formula & experimental value & functional & single-crystal elastic constant C33 [GPa] & single-crystal elastic constant C44 [GPa] & single-crystal elastic constant C66 [GPa] \\
\hline
rock-salt europium telluride & C44 = 16.3 GPa (77.6 K) & r2SCAN+rVV10 & 104 & 17.1 & 17.1 \\
olivine magnesium orthosilicate & - & vdW-DF3-opt2 & 314 & 78.3 & 66.0 \\